formula  symmetry  method  result
Ti5Ga2As2  Cmce  r²SCAN  resistivity times mean free path along worst axis 37.1 ×10⁻¹⁶ Ω m²
Ni2In-type MnCoSi  -  r²SCAN  resistivity times mean free path along worst axis 73.5 ×10⁻¹⁶ Ω m²
CaAg2Zn2  I4/mmm  r²SCAN  resistivity times mean free path along worst axis 13.8 ×10⁻¹⁶ Ω m²
MgMn2Ni9  P4/mmm  r²SCAN  resistivity times mean free path along worst axis 13.9 ×10⁻¹⁶ Ω m²; spin polarisation of current 35 %
Ti2Be17  R-3m  r²SCAN  resistivity times mean free path along worst axis 18.5 ×10⁻¹⁶ Ω m²
SrCu2Ga  Pmmn  r²SCAN  resistivity times mean free path along worst axis 63.4 ×10⁻¹⁶ Ω m²
Y2Cu4GaGe3  P-4m2  r²SCAN  resistivity times mean free path along worst axis 19.8 ×10⁻¹⁶ Ω m²
Zr6Zn5In  Immm  r²SCAN  resistivity times mean free path along worst axis 34.3 ×10⁻¹⁶ Ω m²
La2Pd4As3Te  P-4m2  r²SCAN  resistivity times mean free path along worst axis 24.9 ×10⁻¹⁶ Ω m²
La8ZnIn3  Cmc21  r²SCAN  resistivity times mean free path along worst axis 55.3 ×10⁻¹⁶ Ω m²
Sr2Cu3GaAl4  P-4m2  r²SCAN  resistivity times mean free path along worst axis 26.9 ×10⁻¹⁶ Ω m²
Ta4MnNi  I422  r²SCAN  resistivity times mean free path along worst axis 19.3 ×10⁻¹⁶ Ω m²; spin polarisation of current 36 %
Hf3Pd12Bi  P4/mmm  r²SCAN  resistivity times mean free path along worst axis 144 ×10⁻¹⁶ Ω m²
HfRh5Al4  P4/mmm  r²SCAN  resistivity times mean free path along worst axis 21.5 ×10⁻¹⁶ Ω m²
Zr7Co2Pd2  Imm2  r²SCAN  resistivity times mean free path along worst axis 37.0 ×10⁻¹⁶ Ω m²
Ni5Ir  P-62m  r²SCAN  resistivity times mean free path along worst axis 9.74 ×10⁻¹⁶ Ω m²; spin polarisation of current 52 %
Nb2PtAl  P4/mmm  r²SCAN  resistivity times mean free path along worst axis 12.5 ×10⁻¹⁶ Ω m²
Sr2ZnGa3Ge4  P-4m2  r²SCAN  resistivity times mean free path along worst axis 192 ×10⁻¹⁶ Ω m²
Sr3NiFe2O9  P-3m1  r2SCAN+U  resistivity times mean free path along worst axis 40.2 ×10⁻¹⁶ Ω m²; spin polarisation of current 71 %
Sc8NiZn2  C2/m  r²SCAN  resistivity times mean free path along worst axis 55.1 ×10⁻¹⁶ Ω m²
TiNbCP  P-6m2  r²SCAN  resistivity times mean free path along worst axis 48.3 ×10⁻¹⁶ Ω m²
Sr2BiPdO6  P21/c  r²SCAN  resistivity times mean free path along worst axis 35.6 ×10⁻¹⁶ Ω m²
Sc3Zr2N4  C2/m  r²SCAN  resistivity times mean free path along worst axis 29.4 ×10⁻¹⁶ Ω m²
Sc4PdAg2Ga  R-3m  r²SCAN  resistivity times mean free path along worst axis 13.4 ×10⁻¹⁶ Ω m²